Computed values

[r2SCAN meta-GGA] La-Cu-Al compound LaCu2Al3 (space group Cmcm, #63): ΔE_f = -0.44 eV per atom